Computed values

r2SCAN+rVV10 predicts that FeTa2Se6 [#12] has a DOS at EF of 0.17 per eV per atom.
HSE06 hybrid DFT predicts that Ga on Si's site next to Ge on Si's site in 4H-SiC [P63mc] has a complex binding energy (energy released on pairing) for Ga_Si (q = 0) + Ge_Si (q = 0) → (Ga_Si–Ge_Si) (q = 0) of -0.04 eV and a complex binding energy (energy released on pairing) for Ga_Si (q = -1) + Ge_Si (q = 0) → (Ga_Si–Ge_Si) (q = -1) of -0.05 eV.
r2SCAN+rVV10 gives Ba2PbO4(112) with a SrSn(001) overlayer a minimum atom–atom distance between film and substrate of 2.06 Å and an interfacial dipole shift of -0.07 eV.
r2SCAN meta-GGA predicts that Ti2AgN [#166] has a mean atoms-in-molecules (AIM) basin volume for Ti of 10.3 Å³, a mean atoms-in-molecules (AIM) basin volume for Ag of 22.3 Å³ and a mean atoms-in-molecules (AIM) basin volume for N of 11.4 Å³.
r2SCAN meta-GGA predicts that MnPtCu2 [I4/mmm] (+4.5% uniaxial strain along [110]) has an average lateral strain of -1.520 %.
r2SCAN meta-GGA predicts that YZrCu2Ga2 [P-6m2] has an interband imaginary permittivity ε″ at 0.5 eV of 84, an interband imaginary permittivity ε″ at 0.75 eV of 35, an interband imaginary permittivity ε″ at 1 eV of 21, an interband imaginary permittivity ε″ at 1.25 eV of 25, an interband imaginary permittivity ε″ at 1.5 eV of 20 and an interband imaginary permittivity ε″ at 2 eV of 15.
r2SCAN+rVV10 predicts that KPbYBr6 [#163] has a formation enthalpy of -1.74 eV/atom.
r2SCAN meta-GGA gives NbIrZn [#189] an optical reflectivity R at 450 nm of 54 %, an optical reflectivity R at 550 nm of 57 %, an optical reflectivity R at 633 nm of 56 % and an optical reflectivity R at 650 nm of 55 %.
r2SCAN+rVV10 predicts that Cs2NaZrBr6 [Fm-3m] has a mean atomic volume of 33.9 Å^3/atom.
r2SCAN+rVV10 gives PtBi3 [#11] a DOS at EF of 0.40 per eV per atom.
HSE06 hybrid DFT gives substitutional C on the O site (C_O) in amorphous hafnium-silicon-oxygen (16.7 at.% Hf, 16.7 at.% Si and 66.7 at.% O) (remark: this method failed its lab check; a learned potential made the glass) a SD of the (+2/+1) level above EV over sites of 0.22 eV, a SD of the (+1/0) level above EV over sites of 0.32 eV, a SD of the (0/-1) level above EV over sites of 0.59 eV, a SD of the (-1/-2) level above EV over sites of 0.52 eV, a SD of the (+1/-1) level above EV over sites of 0.37 eV and a SD of the (0/-2) level above EV over sites of 0.39 eV.
HSE06 hybrid DFT gives CsAg2Te3 [P21/m] a calculated bandgap energy of 0.00 eV.